PBEsol run on Zr2S2SeTe (P2_1/m) finished: unit-cell volume (12 atoms) = 309.5 Å³, volume per atom = 25.79 Å³
PBEsol run on CaCu3Ti4O12 (Im-3) finished: unit-cell volume = 399.2 Å³, number of formula units Z = 2
r2SCAN run on Co3Ni (P6_3/mmc) finished: unit-cell volume (Z = 2) = 84.80 Å³
r2SCAN run on MgY2Cd4 (C2/m) finished: unit-cell volume = 338.7 Å³, number of formula units Z = 2
PET-OMat-S (machine-learned potential) run on MnGa6 (Cmcm) finished: unit-cell volume (28 atoms) = 457.1 Å³
r2SCAN run on FePt2 (I41/amd) finished: unit-cell volume (24 atoms) = 346.6 Å³
r2SCAN run on YGe2NbO8 (I-4m2) finished: unit-cell volume (Z = 2) = 285.8 Å³
PET-MAD-S 1.6 (machine-learned potential) run on Ti2Nb2IrCu (P4/mmm) finished: unit-cell volume = 95.21 Å³, number of atoms in the cell = 6, volume per atom = 15.87 Å³
r2SCAN run on La3AlO6 (Cmc2_1) finished: unit-cell volume = 622.0 Å³, number of atoms in the cell = 40
r²SCAN+rVV10 run on C10H22Cl4N2Pd (P2_1/c) finished: unit-cell volume (Z = 2) = 755.0 Å³
r2SCAN run on Ta4BeB (P4/nbm) finished: unit-cell volume (12 atoms) = 169.3 Å³, volume per atom = 14.11 Å³
r2SCAN run on Mg2CoNb2O8 (C2/c) finished: unit-cell volume (52 atoms) = 572.5 Å³
r2SCAN run on CoVO(PO4) (C2/c) finished: unit-cell volume = 350.7 Å³, number of formula units Z = 4
PBEsol run on LiVSe2 (R3m) finished: unit-cell volume (hexagonal axes, Z = 3) = 196.3 Å³
r2SCAN run on Au8Mn3Cu (C2/m) finished: unit-cell volume (Z = 2) = 397.3 Å³, volume per atom = 16.55 Å³
SevenNet-0 (machine-learned potential) run on CrSn2 (I4/mcm) finished: unit-cell volume (Z = 4) = 237.1 Å³
PBEsol run on CaCu5 (P6/mmm) finished: unit-cell volume = 86.92 Å³, number of formula units Z = 1
PET-OMAD-S+D3(BJ) (machine-learned potential) run on monoclinic GaTe finished: unit-cell volume (Z = 12) = 660.3 Å³
rev-vdW-DF2 run on Ti2SnS6 (P-31m) finished: unit-cell volume = 182.8 Å³, number of formula units Z = 1, volume per atom = 20.32 Å³
MACE-MPA-0 (machine-learned potential) run on In4AlP2Sb3 (Imm2) finished: unit-cell volume = 609.4 Å³, number of atoms in the cell = 20
PBE run on Ni3GeSi2 (Pmmn) finished: unit-cell volume (12 atoms) = 147.5 Å³
rVV10 run on Ag2WS4 (I-42m) finished: unit-cell volume = 345.7 Å³, number of formula units Z = 2
EAM (force field) run on W5Mo (Cmmm) finished: unit-cell volume (12 atoms) = 190.1 Å³
LDA run on CdZrN2 (R-3m) finished: unit-cell volume (hexagonal axes) = 149.3 Å³, number of atoms in the cell = 12